Computed values

Within r²SCAN, NiCu3 in Pmmm is found to have an a-axis resistivity at room temperature of 3.1 micro-ohm cm, a ρ_b(300 K) of 2.5 micro-ohm cm and an electrical resistivity along the c axis at room temperature of 3.2 micro-ohm cm. When Cu0.75Ni0.25 (alloy, Fm-3m) is measured, the resistivity is 30.6 μΩ cm (polycrystal, 293 K, annealed, nominal composition).

LaCuO3 in P4/mbm was studied in r²SCAN, where its formation energy relative to the convex hull equals 14 meV per atom, its crystal binding energy relative to isolated atoms equals 5.52 eV per atom and its mass per unit volume equals 7.29 g/cc.